G0W0 from r2SCAN, with spin-orbit coupling where it matters, averaged at 300 K, over all directions run on layered perovskite distrontium titanate finished: average electron effective mass (G0W0) = 0.70 m_0
G0W0 from r2SCAN, with spin-orbit coupling where it matters, averaged at 300 K, over all directions run on Zn₂Si₂As₃P (space group C2, No. 5) finished: average electron effective mass (G0W0) = 0.381 m_0